Calculated properties

Compound & Space group & System & Theory & Remark & low-frequency dielectric constant & lab value \\
\hline
wurtzite aluminum nitride & #186 & lattice fixed to that of GaN & r2SCAN+D4 & - & 9 & unstrained AlN (hexagonal, P63mc): static permittivity = 8.5 \\
rhombohedral BTO & - & -1.5% axial strain in the [0001] direction & r2SCAN & - & 49 & unstrained BaTiO3 (trigonal, R3m): static permittivity = 500 (173 to 203 K, approximate, below 1e8 Hz) \\
InBN2 & P-4m2 & - & PBEsol & doubtful & 18 & - \\
tetragonal YCuOS & #129 & - & r2SCAN+rVV10 & - & 19 & - \\
Sr3BiN & Pm-3m & - & r2SCAN+rVV10 & - & 28 & - \\
bixbyite indium(III) oxide & #206 & - & PBEsol & doubtful & 11 & - \\
zincblende boron phosphide & - & +1.5% (001) biaxial strain & PBEsol & - & 9 & unstrained BP (zincblende, F-43m): static permittivity = 11 (300 K) \\
monoclinic Sr2LuTaO6 & #14 & - & r2SCAN & - & 27 & - \\
monoclinic Na2TiO3 & #12 & - & r2SCAN & - & 38 & - \\
β-magnesium dichloride & #164 & - & PBE+D3(BJ) & - & 5 & - \\
tetragonal hafnia & #137 & under 2 GPa pressure & PBE & doubtful & 114 & HfO2 (phase not stated) at ambient pressure: static permittivity = 25 (bulk value) \\
rhombohedral rubidium hexafluorotantalate & #148 & - & r2SCAN & - & 6 & - \\
monoclinic ThOCl2 & #11 & - & r2SCAN+rVV10 & - & 13 & - \\
cubic BZO & #221 & initial space group P4mm & r2SCAN & - & 54 & static permittivity = 43 (perovskite, 298 K) \\
rhombohedral Lu3In3SnTe7 & #146 & - & r2SCAN+rVV10 & - & 27 & - \\
rhombohedral TlScS2 & #166 & - & r2SCAN & - & 30 & - \\
Na2CdSe2 & P3m1 & - & r2SCAN+rVV10 & - & 11 & - \\
wurtzite GaN & P63mc & +0.8% biaxial strain in the (11-20) plane & PBEsol & - & 11 & unstrained GaN (wurtzite, P63mc): static permittivity = 9 \\
BiSI & P3m1 & - & r2SCAN+rVV10 & - & 27 & - \\
orthorhombic sodium azide & #59 & - & HSE06 & - & 6 & NaN3 (R-3m): static permittivity = 6.4 \\
Mg4SSeTe2 & P-42m & -1% biaxial strain in the (001) plane & PBEsol & - & 8 & - \\
trigonal rubidium hexafluorohafnate & #164 & - & HSE06 & - & 10 & - \\
hexagonal Na3P & P63/mmc & - & r2SCAN & - & 12 & - \\
cubic Ba2ZrTiO6 & #225 & -1.6% (110) biaxial strain & PBEsol & doubtful & 83 & - \\